First-principles data

At the r²SCAN, harmonic level, the Th-Pt-Al compound ThPtAl6 (P4/mmm) (element: Al) shows an upper bound over lower bound of the lowest forbidden phonon frequency range (DFT-r2SCAN, 1 if there is none) of 1.21, a zero-point vibrational energy (ZPVE) from the r2SCAN meta-GGA of 42.1 meV per atom, a phonon entropy at 298 K calculated with r2SCAN of 228.0 J/(mol K), a mean vibration frequency of aluminum atoms with the r²SCAN meta-GGA of 272 cm-1, a r²SCAN average force constant of aluminum of 129 N/m and an RMS displacement of Al along one axis at 0 K (r2SCAN) of 0.0518 Å.

According to r²SCAN, harmonic, copper nickel oxide (CuNi3O4) (I4/mcm) has an upper bound over lower bound of the lowest forbidden phonon frequency range (DFT-r2SCAN, 1 if there is none) of 1.02, a zero-point vibrational energy (ZPVE) from the r2SCAN meta-GGA of 57.1 meV per atom, a phonon entropy at 298 K calculated with r2SCAN of 159.2 J/(mol K) and a C_V per unit volume at 298 K (r²SCAN, harmonic) of 3.73 MJ/(m³·K).

At the r²SCAN, harmonic level, Ca8Pt7CF48 (R-3) shows an upper bound over lower bound of the lowest forbidden phonon frequency range (DFT-r2SCAN, 1 if there is none) of 1.29, a zero-point vibrational energy (ZPVE) from the r2SCAN meta-GGA of 55.0 meV per atom and a phonon entropy at 298 K calculated with r2SCAN of 1645 J/(mol K).

According to r²SCAN, harmonic, ZnAlSbTe (R3m) (element: Zn) has an upper bound over lower bound of the lowest forbidden phonon frequency range (DFT-r2SCAN, 1 if there is none) of 1.1, a zero-point vibrational energy (ZPVE) from the r2SCAN meta-GGA of 30.1 meV per atom, a phonon entropy at 298 K calculated with r2SCAN of 146.8 J/(mol K), a mean vibration frequency of zinc atoms with the r²SCAN meta-GGA of 133 cm-1, a r²SCAN average force constant of zinc of 80 N/m and an RMS displacement of Zn along one axis at 0 K (r2SCAN) of 0.0503 Å.

According to r²SCAN+rVV10, harmonic, Ni4HgSb12 (Im-3) has an upper bound over lower bound of the lowest forbidden phonon frequency range (DFT-r2SCAN, 1 if there is none) of 1.15, a zero-point vibrational energy (ZPVE) from the r2SCAN meta-GGA of 23.9 meV per atom and a phonon entropy at 298 K calculated with r2SCAN of 680 J/(mol K).

At the r²SCAN, harmonic level, titanium tin nitride (Ti3SnN2) (P63/mmc) shows an upper bound over lower bound of the lowest forbidden phonon frequency range (DFT-r2SCAN, 1 if there is none) of 1.49, a zero-point vibrational energy (ZPVE) from the r2SCAN meta-GGA of 57.5 meV per atom and a phonon entropy at 298 K calculated with r2SCAN of 126.0 J/(mol K).

According to r²SCAN+rVV10, harmonic, the Sr-Pd-Zn compound SrPd2Zn3 (P6/mmm) has an upper bound over lower bound of the lowest forbidden phonon frequency range (DFT-r2SCAN, 1 if there is none) of 1, a zero-point vibrational energy (ZPVE) from the r2SCAN meta-GGA of 23.7 meV per atom and a phonon entropy at 298 K calculated with r2SCAN of 235.2 J/(mol K).

At the r²SCAN, harmonic level, the Y-Au-Al compound Y2Au3Al5 (Cmc21) (element: Al) shows an upper bound over lower bound of the lowest forbidden phonon frequency range (DFT-r2SCAN, 1 if there is none) of 1.06, a zero-point vibrational energy (ZPVE) from the r2SCAN meta-GGA of 33.3 meV per atom, a phonon entropy at 298 K calculated with r2SCAN of 331 J/(mol K), a mean vibration frequency of aluminum atoms with the r²SCAN meta-GGA of 245 cm-1, a r²SCAN average force constant of aluminum of 103 N/m and an RMS displacement of Al along one axis at 0 K (r2SCAN) of 0.0542 Å.